* HfZrN2 (R-3m, rhombohedral): r2SCAN, harmonic upper-to-lower edge frequency ratio of the lowest phonon band gap (r2SCAN, 1 if no gap) 2.09, zero-point energy (r2SCAN) 59.9 meV atom⁻¹, r2SCAN vibrational entropy at 298 K 85.2 J/(mol K)
* Nb4SiC2 (Cmcm, orthorhombic): r2SCAN, harmonic upper-to-lower edge frequency ratio of the lowest phonon band gap (r2SCAN, 1 if no gap) 1.14, zero-point energy (r2SCAN) 60.9 meV atom⁻¹, r2SCAN vibrational entropy at 298 K 142.8 J/(mol K)
* La2Pd4Zn5 (Fmmm): r2SCAN, harmonic upper-to-lower edge frequency ratio of the lowest phonon band gap (r2SCAN, 1 if no gap) 1, zero-point energy (r2SCAN) 22.8 meV atom⁻¹, r2SCAN vibrational entropy at 298 K 449 J/(mol K)
* Sc5WRu6 (Cmmm, orthorhombic): r2SCAN, harmonic upper-to-lower edge frequency ratio of the lowest phonon band gap (r2SCAN, 1 if no gap) 1, zero-point energy (r2SCAN) 35.5 meV atom⁻¹, r2SCAN vibrational entropy at 298 K 354 J/(mol K)
* AcAlO3 (Pm-3m): r2SCAN, harmonic upper-to-lower edge frequency ratio of the lowest phonon band gap (r2SCAN, 1 if no gap) 1, zero-point energy (r2SCAN) 66.7 meV atom⁻¹, r2SCAN vibrational entropy at 298 K 94.0 J/(mol K), r2SCAN octahedral tilt mode frequency (negative if imaginary) 143 1/cm
* Be2GaPN4 (I-42m): r2SCAN, harmonic upper-to-lower edge frequency ratio of the lowest phonon band gap (r2SCAN, 1 if no gap) 1.09, zero-point energy (r2SCAN) 110.6 meV atom⁻¹, r2SCAN vibrational entropy at 298 K 70.4 J/(mol K)
* InPaO4 (C2/c, monoclinic): r2SCAN, harmonic upper-to-lower edge frequency ratio of the lowest phonon band gap (r2SCAN, 1 if no gap) 1, zero-point energy (r2SCAN) 58.9 meV atom⁻¹, r2SCAN vibrational entropy at 298 K 129.6 J/(mol K)
* Sc2Ta3Ge4 (Pnma, orthorhombic): r2SCAN, harmonic upper-to-lower edge frequency ratio of the lowest phonon band gap (r2SCAN, 1 if no gap) 1.03, zero-point energy (r2SCAN) 33.6 meV atom⁻¹, r2SCAN vibrational entropy at 298 K 278.1 J/(mol K)
* θ-CuAl2: r2SCAN+rVV10, harmonic upper-to-lower edge frequency ratio of the lowest phonon band gap (r2SCAN, 1 if no gap) 1, zero-point energy (r2SCAN) 39.7 meV atom⁻¹, r2SCAN vibrational entropy at 298 K 81.0 J/(mol K)
* KNa8V3O3S9 (Cmc21): r2SCAN, harmonic upper-to-lower edge frequency ratio of the lowest phonon band gap (r2SCAN, 1 if no gap) 1.26, zero-point energy (r2SCAN) 42.8 meV atom⁻¹, r2SCAN vibrational entropy at 298 K 737 J/(mol K)
* NdCoSi (P4/nmm, tetragonal): r2SCAN+rVV10, harmonic upper-to-lower edge frequency ratio of the lowest phonon band gap (r2SCAN, 1 if no gap) 1.2, zero-point energy (r2SCAN) 42.5 meV atom⁻¹, r2SCAN vibrational entropy at 298 K 83.1 J/(mol K)